First-principles data

compound	symmetry	case	method	result
strontium manganese hafnium oxide Sr2MnHfO6	C2/m	-	r2SCAN+U and HSE06	strongest IR peak position 559 cm-1; intensity of the strongest IR band 1954 km/mol; total infrared intensity 13387 km/mol; maximum polar-mode LO frequency ωLO 774 cm-1
YMg2Al5	I4/mmm	-	r²SCAN	zz component of the Y electric-field-gradient tensor in its principal axis system 1.11 ×10²¹ V/m²; EFG asymmetry (Y) 0.00; zz component of the Mg electric-field-gradient tensor in its principal axis system -0.02 ×10²¹ V/m²
Rh-Ag-In compound Rh3AgIn4	R-3m	-	r²SCAN	mean atoms-in-molecules (AIM) basin volume for Rh 18.7 Å3; mean atoms-in-molecules (AIM) basin volume for Ag 17.3 Å3; mean atoms-in-molecules (AIM) basin volume for In 15.9 Å3
BeSnAsP	I212121	carbon atom occupying a phosphorus lattice site	HSE	trap level Et − Ev (0/-) 0.03 eV; trap depth Ec − Et (0/-) 1.35 eV
BaRu2O6	P-31m	at 300 K	r²SCAN	median group speed of heat-carrying modes in the direction of poorest heat conduction 1.7 km s⁻¹; median relaxation time τ of the heat carriers in the most thermally resistive direction 11 ps
lithium nickel gallium oxide Li2NiGaO4	P2/m	-	r2SCAN+U	electron effective mass along a direction 3° from [101] 1.7 m0; electron effective mass along a direction 2° from [10−1] 3.4 m0; electron effective mass along b 3.5 m0
PbCuF6	P-1	-	r2SCAN+U	2p orbital population per F atom (occupied states) 5.6; VBM-referenced center of mass of the occupied F 2p partial DOS -2.77 eV
hafnium tantalum boride HfTaB4	Immm	-	r²SCAN	Fermi-level DOS projected onto Hf 5d orbitals (per eV per Hf atom) 0.29; Fermi-level DOS projected onto Ta 5d orbitals (per eV per Ta atom) 0.62; Fermi-level DOS projected onto B 2p orbitals (per eV per B atom) 0.082